| Formula | Symmetry | System | Method | Remark | Result | expt. |
|---|---|---|---|---|---|---|
| PbZn3Se3Te | R3m | on the lattice of CdZn3Se3Te | PBEsol | - | lowest optical phonon at the zone centre (negative if imaginary) -27.47 cm⁻¹ | - |
| monoclinic Al1 O4 P1 | P2<sub>1</sub>, #4 | - | HSE06 | - | lowest optical phonon at the zone centre (negative if imaginary) 26.77 cm⁻¹ | - |
| orthorhombic N1 Zn2 | Pnnm, #58 | - | PET-OMat-S (machine-learned potential) | - | lowest optical phonon at the zone centre (negative if imaginary) 73.14 cm⁻¹ | - |
| orthorhombic Cl3 Cs1 Li2 | Immm, #71 | at the lattice parameters of Li<sub>2</sub>TlCl<sub>3</sub> | r2SCAN | - | lowest optical phonon at the zone centre (negative if imaginary) 32.92 cm⁻¹ | - |
| monoclinic Al2 Co1 Cu2 Ir1 | C2/m, #12 | - | MACE-MPA-0 (machine-learned potential) | - | lowest optical phonon at the zone centre (negative if imaginary) 51.13 cm⁻¹ | - |
| tetragonal Pt3 Ti5 | P-4m2, #115 | - | r2SCAN | - | lowest optical phonon at the zone centre (negative if imaginary) 97.61 cm⁻¹ | - |
| hexagonal Mo1 Se2 Te2 Zr1 | P-6m2, #187 | - | r2SCAN+rVV10 | - | lowest optical phonon at the zone centre (negative if imaginary) 19.67 cm⁻¹ | - |
| monoclinic Cd2 K2 S4 Sr1 | C2/m, #12 | at the lattice parameters of K<sub>2</sub>SrZn<sub>2</sub>S<sub>4</sub> | r2SCAN | - | lowest optical phonon at the zone centre (negative if imaginary) 49.17 cm⁻¹ | - |
| hexagonal Al1 H1 P1 Rb1 | P6<sub>3</sub>mc, #186 | - | rev-vdW-DF2 | - | lowest optical phonon at the zone centre (negative if imaginary) 61.75 cm⁻¹ | - |
| monoclinic Pb2 S3 Zn1 | C2/m, #12 | - | SevenNet-l3i5 (machine-learned potential) | - | lowest optical phonon at the zone centre (negative if imaginary) -132.6 cm⁻¹ | - |
| tetragonal Hf1 Li4 S4 | I-42m, #121 | - | optB88-vdW | - | lowest optical phonon at the zone centre (negative if imaginary) 117.4 cm⁻¹ | - |
| tetragonal Bi4 Cs1 K1 Mg4 Rb2 | I4mm, #107 | - | PET-OMat-S (machine-learned potential) | - | lowest optical phonon at the zone centre (negative if imaginary) 46.06 cm⁻¹ | - |
| tetragonal F2 Mn2 O1 Sr2 Te2 | I4/mmm, #139 | - | PBEsol | - | lowest optical phonon at the zone centre (negative if imaginary) 51.15 cm⁻¹ | - |
| TiAl3 | Pmmm | - | EAM (force field) | doubtful: it relaxed to a cell whose proportions differ from the given one's by over 8% | lowest optical phonon at the zone centre (negative if imaginary) 89.29 cm⁻¹ | - |
| orthorhombic Cd1 Hg3 S5 Zn1 | Imm2, #44 | at p = 2 GPa | PBEsol | - | lowest optical phonon at the zone centre (negative if imaginary) 17.62 cm⁻¹ | - |
| L12 Pd<sub>3</sub>Sn | Pm-3m, #221 | +3.6% biaxial strain parallel to (001), zero out-of-plane strain | PBEsol | - | lowest optical phonon at the zone centre (negative if imaginary) 84.76 cm⁻¹ | - |
| Ga5Sb3Se3 | Pmm2 | - | PET-MAD-S 1.6 (machine-learned potential) | - | lowest optical phonon at the zone centre (negative if imaginary) 38.16 cm⁻¹ | - |
| trigonal Ag1 Al1 Se2 | P3m1, #156 | at the lattice parameters of AgAlS<sub>2</sub> | r2SCAN | - | lowest optical phonon at the zone centre (negative if imaginary) 60.98 cm⁻¹; mean electronic relative permittivity 8.367; long-wavelength refractive index (mean over directions) 2.893; birefringence (extraordinary less ordinary index) 0.135 | unstrained Ag1 Al1 Se2 (chalcopyrite, I-42d): refractive index = 2.47 |
| CaZn2GaSi | I-4m2 | - | HSE06 | - | lowest optical phonon at the zone centre (negative if imaginary) 81.40 cm⁻¹ | - |
| MgCdHg3Te5 | Imm2 | - | PBEsol | - | lowest optical phonon at the zone centre (negative if imaginary) 20.84 cm⁻¹ | - |
| tetragonal Ca1 Se4 W1 | I4<sub>1</sub>/a, #88 | - | r2SCAN | - | lowest optical phonon at the zone centre (negative if imaginary) 23.06 cm⁻¹ | - |
| tetragonal ordered Ga<sub>0.2</sub>Al<sub>0.8</sub>P | I-4, #82 | - | PET-OMAD-S+D3(BJ) (machine-learned potential) | - | lowest optical phonon at the zone centre (negative if imaginary) 124.3 cm⁻¹; mean lattice thermal conductivity at 300 K 34.35 W/(m K); lattice thermal conductivity across the c axis at 300 K 34.95 W/(m K); lattice thermal conductivity along the c axis at 300 K 33.15 W/(m K); mean lattice thermal conductivity at 300 K with a single isotope of each element 34.89 W/(m K) | - |
| rhombohedral La2 P1 Te1 | R-3m, #166 | at the lattice parameters of La<sub>2</sub>AsTe | r2SCAN | - | lowest optical phonon at the zone centre (negative if imaginary) 92.89 cm⁻¹; resistivity from phonons at 300 K (in the basal plane) 31.59 μΩ cm; resistivity from phonons at 300 K (along c) 53.45 μΩ cm; electron-phonon coupling constant λ 0.303; electrons' mean free path at 300 K 6.849 nm | - |
| hexagonal Ba1 Br1 H1 O1 | P6<sub>3</sub>mc, #186 | - | PBEsol | - | lowest optical phonon at the zone centre (negative if imaginary) 19.46 cm⁻¹; mean electronic relative permittivity 3.115; long-wavelength refractive index (mean over directions) 1.765; birefringence (extraordinary less ordinary index) 0.001 | - |
| orthorhombic Ba1 O2 | Immm, #71 | - | PBEsol | - | lowest optical phonon at the zone centre (negative if imaginary) 89.10 cm⁻¹; mean electronic relative permittivity 3.536; long-wavelength refractive index (mean over directions) 1.880 | Ba1 O2 (I4/mmm): refractive index = 1.775 (at 589 nm, middle principal value) |
| trigonal C1 Ge1 Si10 | P3m1, #156 | -3% biaxial strain parallel to (0001), zero out-of-plane strain | SOGGA | - | lowest optical phonon at the zone centre (negative if imaginary) 58.45 cm⁻¹ | - |
| trigonal Ni1 Zn2 | P-3m1, #164 | - | PBEsol | - | lowest optical phonon at the zone centre (negative if imaginary) 95.10 cm⁻¹ | - |
| tetragonal Hf3 Pd1 | P4/mmm, #123 | - | PET-OMat-S (machine-learned potential) | - | lowest optical phonon at the zone centre (negative if imaginary) 88.04 cm⁻¹ | - |
| tetragonal Ca1 Ga4 Ti2 | I4/mmm, #139 | - | PET-OMAD-S (machine-learned potential) | - | lowest optical phonon at the zone centre (negative if imaginary) 106.8 cm⁻¹ | - |
| Li2SiS3 | Cmc21 | - | r2SCAN | - | lowest optical phonon at the zone centre (negative if imaginary) 93.90 cm⁻¹; mean electronic relative permittivity 4.057; long-wavelength refractive index (mean over directions) 2.014 | - |
| tetragonal Ga4 La1 Rh1 Si2 | P4/mmm, #123 | - | PBEsol | - | lowest optical phonon at the zone centre (negative if imaginary) 64.12 cm⁻¹ | - |
| tetragonal Te1 Zr1 | P4/nmm, #129 | +1.2% (001) biaxial strain | rVV10 | - | lowest optical phonon at the zone centre (negative if imaginary) 57.17 cm⁻¹ | - |